Computed values

Compound & Space group & Functional & Remark & Mean electron effective mass [electron masses] \\
\hline
rhombohedral CsRbK2ZnSb2 & R3m, #160 & PBEsol+U & - & 0.24 \\
monoclinic Cs2Ag2USe4 & C2/m, #12 & r²SCAN+rVV10 & - & 8.10 \\
orthorhombic YSc2InN4 & Cmmm, #65 & revTPSS & - & 0.29 \\
C8H18BrNO2SZn & P-1 & r²SCAN+rVV10 & - & 2.10 \\
tetragonal SrLa2S2F4 & I4/mmm, #139 & r2SCAN & - & 0.58 \\
cubic SrNi3Ti4O12 & Im-3, #204 & r²SCAN+U & - & 1.10 \\
rhombohedral CdZn3SnO6 & R3m, #160 & r2SCAN & doubtful: the gap is so narrow that the bands may be inverted & 0.11 \\
rhombohedral RbLiHg2Cl6 & R-3, #148 & r²SCAN+rVV10 & - & 0.66 \\